At the GGA-PBEsol level, Cd6SSe2Te3 in C2/m shows a cell volume V (Z = 2) of 583.0 Å³.
According to r2SCAN meta-GGA, K2SrSn4 in C2/c has a cell volume V of 958.4 Å³, a number of formula units Z of 4 and a volume per atom of 34.23 Å³.
At the r2SCAN+rVV10 level, RhSeF in P3m1 shows a cell volume V of 48.24 Å³ and a number of atoms in the cell of 3.
According to PET-OMat-S (machine-learned potential), TaNbW2Si8 in Cmm2 has a cell volume V of 341.6 Å³ and a number of atoms in the cell of 24.
At the r2SCAN meta-GGA level, MgLu3N in Pm-3m shows a cell volume V of 106.2 Å³, a number of formula units Z of 1 and a volume per atom of 21.23 Å³.
According to rev-vdW-DF2, ZrNiCuAl in F-43m has a cell volume V (Z = 4) of 232.8 Å³.
According to SevenNet-0 (machine-learned potential), Ba3SrTa2O9 in P-3m1 has a cell volume V (15 atoms) of 241.3 Å³.
According to LAK, HfNiSi2 in P4/mmm has a cell volume V of 57.38 Å³ and a number of atoms in the cell of 4.
At the r2SCAN meta-GGA level, Sc6RuTe2 in P-62m shows a cell volume V of 198.7 Å³ and a number of formula units Z of 1.
According to SevenNet-l3i5 (machine-learned potential), tin nitride in P31c has a cell volume V of 490.8 Å³ and a number of atoms in the cell of 28.
According to optB88-vdW, CdSe in Fm-3m has a cell volume V of 188.8 Å³ and a number of formula units Z of 4.
At the RPBE+SOC level, Mg2Bi in P6/mmm shows a cell volume V of 83.04 Å³ and a number of atoms in the cell of 3.
According to GGA-PBEsol, Cu8Se in I4/mmm has a cell volume V (Z = 2) of 217.3 Å³.
According to BEEF-vdW, HfReSi in P-62m has a cell volume V of 142.7 Å³ and a number of atoms in the cell of 9.
According to TM, Pt3Cu2 in R-3m (remark: doubtful: the cell isn't fully relaxed) has a cell volume V (hexagonal axes, Z = 3) of 206.3 Å³ and a volume per atom of 13.75 Å³.
At the r2SCAN+rVV10 level, Ca2CuZn in P63/mmc shows a cell volume V of 218.7 Å³ and a number of formula units Z of 2.
At the HSE06 hybrid DFT level, CsRbTeSe in P3m1 shows a cell volume V of 188.4 Å³, a number of formula units Z of 1 and a volume per atom of 47.09 Å³.
According to GGA-PBEsol, TaNb2N3 in C2/m has a cell volume V (24 atoms) of 252.2 Å³ and a volume per atom of 10.51 Å³.
According to r2SCAN meta-GGA, sodium cadmium phosphate in Pnma has a cell volume V of 356.4 Å³, a number of atoms in the cell of 28 and a volume per atom of 12.73 Å³.
According to HSE06+D3, tungsten disulfide in P-6m2 has a cell volume V of 166.0 Å³ and a number of atoms in the cell of 9.
At the MACE-MPA-0 (machine-learned potential) level, La2CuCoGe4 in Pm shows a cell volume V (8 atoms) of 160.0 Å³.
At the r2SCAN+rVV10 level, Sc3GaO in Pm-3m shows a cell volume V of 80.88 Å³ and a number of formula units Z of 1.
At the r2SCAN meta-GGA level, Mo4WAl in C2/m shows a cell volume V (12 atoms) of 186.1 Å³ and a volume per atom of 15.51 Å³.
According to HSE06 hybrid DFT, PdAuSn4 in P4/mmm has a cell volume V of 143.9 Å³ and a number of formula units Z of 1.